Computed values

Crystal  Space group  Case  Theory  Remark  Result
monoclinic CoPd3Cu  C2/m  -  r²SCAN + spin-orbit coupling  -  magnetic anisotropy constant 0.43 MJ/m³; magnetic anisotropy energy 0.18 meV per magnetic atom; magnetic hardness parameter 1.49; bound on the energy product 48 kJ/m³; spin magnetisation 0.49 T
orthorhombic MgAu4  Imma  -  DFT-r2SCAN  -  unscreened plasma energy of free electrons 6.83 eV; least unscreened plasma energy over polarisations 6.29 eV; plasmonic quality −ε1/ε2 at 633 nm 2.0; sunlight absorbed by an opaque piece 22 %; daylight through a 10 nm film 39 %; width of hyperbolic range 0.00 eV
SrCr2As2  I4/mmm  -  DFT-r2SCAN  -  volume 21 Å³/atom
tetragonal Zr2N  P42/mnm  -  DFT-PBEsol  -  bulk modulus 188 GPa
tetragonal Mg4Sn5  I4/mmm  -  DFT-r2SCAN  -  computed band gap 0.0 eV
Fm-3m LiCl(100) on P42/nmc ZrO2(001), fit 2  -  -  r²SCAN+rVV10 with HSE06 band edges  -  valence offset (film less substrate) 0.861 eV; conduction offset (film less substrate) 3.06 eV
C18H18SiSn  P-1  -  r²SCAN+rVV10  -  electrons per atom (filled shells, Sn 5s) 1.1; band centre from the valence band top (filled shells, Sn 5s) -6.31 eV; electrons per atom (filled shells, Sn 5p) 2.1; band centre from the valence band top (filled shells, Sn 5p) -2.02 eV; electrons per atom (filled shells, Si 3p) 2.6; band centre from the valence band top (filled shells, Si 3p) -2.23 eV
rhombohedral InTe  R3m  substitutional selenium on the tellurium site, site 3a at 0 0 0.28, in the growth that favours it most  r²SCAN+rVV10 with HSE06 band edges  -  formation energy with Fermi level in mid gap 0.08 eV
tetragonal ZnBeO2  I-42d  at 300 K  DFT-r2SCAN  -  lattice thermal conductivity 27 W/(m K); isotopically pure lattice thermal conductivity 28 W/(m K); lattice thermal conductivity in 100 nm grains 11 W/(m K); lattice thermal diffusivity 8.7 mm²/s; isochoric heat capacity 3.06 MJ/(m³ K); heat capacity weighted anharmonic linewidth percent of frequency 0.89
PdPtCuSb  F-43m  -  DFT-r2SCAN  -  computed band gap 0.0 eV
glassy Si–As–Se (45 at.% Si, 25 at.% As and 30 at.% Se)  -  -  r²SCAN+rVV10  a learned potential made the glass; this method failed its lab check; its conductivities tend to be low  Allen-Feldman thermal conductivity (100 K) 0.177 W/(m K); Allen-Feldman thermal conductivity (150 K) 0.198 W/(m K); Allen-Feldman thermal conductivity (200 K) 0.209 W/(m K); Allen-Feldman thermal conductivity (250 K) 0.216 W/(m K); Allen-Feldman thermal conductivity (400 K) 0.224 W/(m K); Allen-Feldman thermal conductivity (500 K) 0.226 W/(m K)
HfNiRhPd  Pmmm  -  DFT-r2SCAN  -  interband ε2 (3 eV) 28; interband ε2 (5 eV) 8.7